Within r²SCAN, gold silicide (Au4Si) in C2221, #20 is found to have an interband ε2 (3 eV) of 13 and an interband ε2 (5 eV) of 6.0.
sodium aluminum iodide (NaAlI4) in I-4, #82 was studied in r²SCAN, where its lowest optical phonon at the zone centre (negative if imaginary) equals 19.45 cm⁻¹, its mean electronic relative permittivity equals 2.873, its long-wavelength refractive index (mean over directions) equals 1.695 and its birefringence (extraordinary less ordinary index) equals 0.011.
β-Mn3Al9Si was studied in r²SCAN+SOC, where its magnetic anisotropy constant equals -0.19 MJ/m³, its magnetic anisotropy energy equals -0.075 meV per magnetic atom and its spin magnetisation equals 0.33 T.
Free carriers (electrons) in HgC4N2H4Br2 in C2/m, #12 was studied in r²SCAN+SOC, where its highest power factor over relaxation time (300 K) equals 5.1 ×10¹⁰ W/(m K² s), its highest power factor over relaxation time (600 K) equals 10 ×10¹⁰ W/(m K² s) and its highest power factor over relaxation time (900 K) equals 12 ×10¹⁰ W/(m K² s).
Within r²SCAN, Ba3BeON2 in P4/mmm, #123 is found to have a mean electron effective mass of 0.55 m_e.
A terbium-for-thorium substitution (Tb_Th) in barium thorium bromide (BaThBr6) in Pmma, #51 (in the growth that favours it most) was studied in r²SCAN+rVV10 with HSE06 band edges (remark: further charges may be stable), where its formation energy with Fermi level in mid gap equals 0.58 eV.
La3PdAg2 intermetallic in Cmmm, #65 was studied in r²SCAN, where its electrons per atom (filled shells, La 5d) equals 2.2, its band centre from the Fermi level (filled shells, La 5d) equals -1.83 eV, its electrons per atom (filled shells, La 4f) equals 0.2, its band centre from the Fermi level (filled shells, La 4f) equals -1.70 eV, its electrons per atom (filled shells, Pd 4d) equals 9.2 and its band centre from the Fermi level (filled shells, Pd 4d) equals -3.34 eV.
Within r²SCAN+rVV10, Sn11AsS24 in R-3 is found to have a formation energy of -0.47 eV/atom.
Within PBE+U, WOF4 in P-1, #2 (remark: it relaxed far from the starting structure) is found to have a formation energy of -2.81 eV/atom. Experiment gives WOF4 (C2/m) a formation enthalpy of -1407 kJ/mol (298 K).
Within HISS, VCo3Al2 intermetallic in P4/mmm, #123 (+1.2% uniaxial strain along [001]) (remark: doubtful) is found to have a volume of 12.3 Å³/atom.
Hole carriers in dysprosium antimonide (DySb) in Fm-3m, #225 was studied in HSE, where its Seebeck coefficient at 300 K (doping 1e+18 per cm³) equals -4 μV/K, its Seebeck coefficient at 300 K (doping 1e+19 per cm³) equals -4 μV/K, its Seebeck coefficient at 300 K (doping 1e+20 per cm³) equals -4 μV/K and its Seebeck coefficient at 300 K (doping 1e+21 per cm³) equals 4 μV/K.
Within r²SCAN, tantalum vanadium silicide (TaVSi) in P-62m, #189 is found to have a site moments (Ta) of -0.12 μB and a site moments (V) of 1.16 μB.
Ca3Rh4In4 in I-43m was studied in r²SCAN, where its wavelength (dip in reflectance) equals 550 nm and its reflectance (dip in reflectance) equals 44 %.
NaTl2TaSe4 in I-42m was studied in GAM, where its volume equals 33.3 Å³/atom.
Mg2AgZn3 intermetallic in R-3m, #166 was studied in r²SCAN, where its states at the Fermi level equals 0.23 per eV per atom.
Within r²SCAN+U, FrFe(SO4)2 in P-3, #147 is found to have a nearest neighbours (S–O) of 1.45 Å, a nearest neighbours (Fe–O) of 2.01 Å and a nearest neighbours (Fr–O) of 3.17 Å.